{"formula": "ordered Ga0.25Al0.75N", "sg": "Pm, monoclinic", "case": "p-type conduction", "xc": "r²SCAN with spin–orbit coupling", "absolute Seebeck coefficient S(T = 900 K) at doping level N = 1e+18 cm⁻³ [μV K⁻¹]": 808, "absolute Seebeck coefficient S(T = 900 K) at doping level N = 1e+19 cm⁻³ [μV K⁻¹]": 610, "absolute Seebeck coefficient S(T = 900 K) at doping level N = 1e+20 cm⁻³ [μV K⁻¹]": 413, "absolute Seebeck coefficient S(T = 900 K) at doping level N = 1e+21 cm⁻³ [μV K⁻¹]": 223}
{"formula": "manganese tantalum telluride (MnTaTe4)", "sg": "C2/m, monoclinic", "xc": "r²SCAN+rVV10", "unsigned quadrupole coupling constant (QCC) of Ta [MHz]": 1036, "highest ν_NQR(Ta) [MHz]": 210}
{"formula": "C12H18", "sg": "P-1", "xc": "HSE06", "ε_inf": 2.78, "n": 1.67, "Δn": 0.243, "normal-incidence reflectivity from ε∞": 0.062, "electronic polarisability [Å³ per formula unit]": 20.1}
{"formula": "Ti4PbC3", "sg": "P63/mmc", "xc": "r2SCAN", "E_f [eV per atom]": -0.85}
{"formula": "lanthanum platinum phosphide (LaPt2P2)", "sg": "I4/mmm, tetragonal", "xc": "r2SCAN", "imaginary part of the interband dielectric function at 3 eV": 13, "imaginary part of the interband dielectric function at 5 eV": 9.4}
{"formula": "intermetallic TaNiPd", "sg": "Cmcm, orthorhombic", "xc": "r2SCAN", "wavelength at the reflectance minimum [nm]": 410, "reflectivity at the dip wavelength [%]": 51}
{"formula": "TaRuAs", "sg": "F-43m", "case": "electrons", "xc": "r²SCAN with spin–orbit coupling", "remark": "The undoped crystal's own electrons and holes change the coefficient by 10 μV/K or more up to 10¹⁸ per cm³ at 900 K, and the second set's often at heavier doping and lower temperature too. Those values hang on the gap, and on giving electrons and holes the same relaxation time. r2SCAN usually makes a gap too narrow. HSE06 gives these bands a gap of 1.32 eV", "peak thermoelectric power factor per relaxation time at 300 K for a thermopower magnitude of 100 μV/K or more [×10¹⁰ W/(m K² s)]": 8.6, "peak thermoelectric power factor per relaxation time at 600 K for a thermopower magnitude of 100 μV/K or more [×10¹⁰ W/(m K² s)]": 48}
{"formula": "YCo4Ge6", "sg": "I-42m", "xc": "r2SCAN", "E_f [eV per atom]": -0.27}
{"formula": "PrZnSbO", "sg": "P4/nmm", "case": "(001) surface, ending in half a plane of Zn over Sb", "xc": "r2SCAN", "outward relaxation of surface Zn atoms relative to the slab center [Å]": -0.94}
{"formula": "nickel technetium chloride (NiTcCl6)", "sg": "P-31m, trigonal", "xc": "HSE06", "magnitude of the largest Tc magnetic moment within atomic spheres [Bohr magnetons]": 2.12, "magnitude of the largest Ni magnetic moment within atomic spheres [Bohr magnetons]": 1.66}
{"formula": "Pd6Sn2S", "sg": "P-62m", "xc": "r2SCAN", "unscreened Drude ħω_p [eV]": 3.90, "lowest of the three principal unscreened plasma energies [eV]": 3.84, "lowest volume plasmon energy Ep [eV]": 13.76, "plasmonic FOM (−Re ε/Im ε) at 633 nm": 0.31, "solar energy absorption of an opaque layer [%]": 39, "light transmittance τv of a 10 nm layer [%]": 28}
{"formula": "Be3MgSeTe3", "sg": "R3m, rhombohedral", "case": "uniaxial ε_[0001] = -2.4%, ε⊥ = 0", "xc": "r2SCAN", "frequency of the lowest Γ-point optical mode (negative values denote imaginary frequencies) [cm⁻¹]": 36.68}
{"formula": "strontium ruthenium niobium oxide (Sr2RuNbO6)", "sg": "I4/m, tetragonal", "xc": "r2SCAN", "reflectivity for light of wavelength 450 nm [%]": 27, "reflectivity for light of wavelength 550 nm [%]": 30, "reflectivity for light of wavelength 633 nm [%]": 28, "reflectivity for light of wavelength 650 nm [%]": 26}
{"formula": "GaZr2(PO4)3", "sg": "R-3c, rhombohedral", "xc": "r2SCAN", "B0 [GPa]": 120}
{"formula": "C4H20MnN4O18V6(0 0 1) surface", "sg": "P-1, triclinic", "case": "terminated by O (out of V2OH) over V, a half-occupied layer of O, O, OH, OH2, CH, V2H (out of V2OH) and CNH", "xc": "r²SCAN+U+rVV10", "calculated band gap at the surface [eV]": 1.60}
{"formula": "V4PbC2As", "sg": "P-6m2, hexagonal", "case": "using the V4GaC2As cell parameters", "xc": "HSE06", "D(E) averaged from about 0.2 eV below to about 0.2 eV above EF [states/eV per atom]": 0.457}
{"formula": "ordered GeS0.5Te0.5", "sg": "Cm, monoclinic", "case": "+0.5% biaxial strain parallel to (100)", "xc": "PBEsol", "frequency of the lowest Γ-point optical mode (negative values denote imaginary frequencies) [cm⁻¹]": 53.70}
{"formula": "lithium metavanadate (LiVO3)", "sg": "R3c, rhombohedral", "measured": "LiVO3 (monoclinic, C2/c): density = 3.0005 g/cm³", "xc": "r2SCAN", "ρ_calc [g/cm3]": 3.73, "ΔE vs. competing phases [meV per atom]": 22, "cohesive energy (E_coh) [eV per atom]": 5.45}
{"formula": "double perovskite La2NiIrO6", "xc": "r²SCAN+U shifted to the HSE06 gap", "calculated absorption threshold measured from the band-gap energy [eV]": 0.05, "photon energy at which the direct absorption coefficient reaches 10 μm⁻¹ [eV]": 1.59, "direct optical absorption coefficient α at λ = 589 nm [per μm]": 1.4, "photovoltaic efficiency limit of a 0.5 μm film from direct optical transitions [%]": 23.2}
{"formula": "MnGaCr4S8", "sg": "F-43m", "xc": "r2SCAN", "unscreened Drude ħω_p [eV]": 2.15, "lowest volume plasmon energy Ep [eV]": 20.49, "solar energy absorption of an opaque layer [%]": 73, "light transmittance τv of a 10 nm layer [%]": 58, "average interband contribution to Im(ε) in the 800–2500 nm range": 2.0}
{"formula": "strontium nitride fluoride (Sr2NF)", "sg": "Fd-3m, cubic", "case": "C_N", "xc": "DD-RSH-CAM", "(1+/0) charge transition level above the VBM [eV]": 1.69, "(1+/0) charge transition level below the CBM [eV]": 1.60, "(0/1−) charge transition level above the VBM [eV]": 2.60, "(0/1−) charge transition level below the CBM [eV]": 0.70}
{"formula": "Ca3Sb2S4Te2", "sg": "R-3m, rhombohedral", "case": "+1.5% (0001) biaxial strain, out-of-plane dimension fixed", "xc": "MACE-MPA-0+D3(BJ) (machine-learned potential)", "remark": "without LO-TO splitting", "highest-frequency Γ mode without LO–TO splitting [cm⁻¹]": 292}
{"formula": "intermetallic Mg2TiGa", "sg": "P4/mmm, tetragonal", "case": "Ga_Mg[0], calculated in a cell of 32 atoms", "xc": "PBEsol", "D(E) averaged from about 0.4 eV below to about 0.4 eV above EF [states/eV per atom]": 0.536}
{"formula": "intermetallic Au5Zn2Ga2", "sg": "C2/m, monoclinic", "xc": "r2SCAN", "CIELAB lightness": 87, "color coordinate a*": 0.00, "colour coordinate b*": 1, "C* value in CIELAB color space": 1}
{"formula": "Sr2Pd3CuGa4", "sg": "P-4m2", "xc": "r2SCAN", "shear modulus [GPa]": 19.4, "E [GPa]": 53.9, "Poisson ratio (ν)": 0.39, "ρ_calc [g/cm3]": 7.04, "bulk modulus [GPa]": 83.4, "universal anisotropy": 1.1}
{"formula": "La3C3Cl2", "sg": "P2_1/c, monoclinic", "xc": "r2SCAN", "B0 [GPa]": 54}
{"formula": "Fm-3m Rb2SnCl6(100) on I23 Bi12SiO20(100)", "xc": "r²SCAN+rVV10", "work of separation [J m-2]": 0.33, "minimum atom–atom distance between film and substrate [Å]": 2.81, "interfacial dipole shift [eV]": -0.29}
{"formula": "calcium nickel boride (CaNi2B2)", "sg": "C2/c, monoclinic", "xc": "LDA", "remark": "doubtful: it includes the strain energy of another functional's geometry", "E_f [eV per atom]": -0.42}
{"formula": "intermetallic CrMnRu", "sg": "Imma, orthorhombic", "xc": "r2SCAN", "mean atoms-in-molecules (AIM) basin volume for Cr [Å3]": 9.9, "mean atoms-in-molecules (AIM) basin volume for Mn [Å3]": 10.4, "mean atoms-in-molecules (AIM) basin volume for Ru [Å3]": 16.3}
{"formula": "Bi2MgMnSe4Br2", "sg": "C2/m, monoclinic", "xc": "r²SCAN+rVV10 shifted to the HSE06 gap", "principal index of refraction at λ = 589 nm with vibration direction 20° from c": 2.95, "refractive index for 589 nm light polarised at an angle of 25° to the a-axis": 3.45, "real part of the refractive index at 589 nm with the electric field 15° off the b axis": 3.50}
{"formula": "B3 aluminum arsenide", "case": "negative charge carriers (e⁻)", "xc": "HSE06 with spin–orbit coupling", "absolute Seebeck coefficient S(T = 600 K) at doping level N = 1e+18 cm⁻³ [μV K⁻¹]": -547, "absolute Seebeck coefficient S(T = 600 K) at doping level N = 1e+19 cm⁻³ [μV K⁻¹]": -350, "absolute Seebeck coefficient S(T = 600 K) at doping level N = 1e+20 cm⁻³ [μV K⁻¹]": -167, "absolute Seebeck coefficient S(T = 600 K) at doping level N = 1e+21 cm⁻³ [μV K⁻¹]": -55}
{"formula": "Ni4Au2Ge7", "sg": "C2/m", "xc": "r2SCAN", "volume-normalized absorption cross section of a small nanosphere in water (400–700 nm) [μm²/μm³]": 12, "volume-normalized absorption cross section of a small nanosphere in water (700–1350 nm) [μm²/μm³]": 3.8}